When the cesium manganese hydride Cs3MnH5 (I4/mcm) is calculated with r2SCAN, the pressure dependence ∂ν$_{i}$/∂P of the highest-frequency vibration is 42.7 cm-1/GPa, the mode gamma of the highest-energy phonon is 0.39, the minimum Grüneisen coefficient of vibrational modes with wavenumbers of at least 50 cm-1 is 0.16 and the B is 12 GPa.